{"formula": "tetragonal K1 Mg1 P1", "sg": "P4/nmm", "case": "carriers: electrons", "xc": "a model fitted to full electron-phonon transport (PBEsol, on bands fitted to HSE06's)", "peak directionally averaged thermoelectric power factor for electrons, predicted by a model fit to full matrix elements [μW/(cm K²)]": 3.2}